Computed values

At the r2SCAN with HSE06 band edges level, cobalt incorporated on the zinc sublattice (CoZn) in ZnSiAsP [I2_12_12_1, no. 24] (under the most favorable growth conditions for the defect) (remark: further charges may be stable) shows a formation energy with Fermi level at valence band top (charge +3) of 1.57 eV, a formation energy with Fermi level at valence band top (charge +2) of 1.56 eV, a formation energy with Fermi level at valence band top (charge +1) of 1.04 eV, a formation energy with Fermi level at valence band top (charge 0) of 0.97 eV, a formation energy with Fermi level at valence band top (charge -1) of 2.18 eV and a formation energy with Fermi level at valence band top (charge -2) of 4.50 eV.
According to GGA-PBEsol, a neutral Sb vacancy in AgSbS2 [P-1] (32-atom cell, from the pure elements) has a formation energy of 1.9 eV.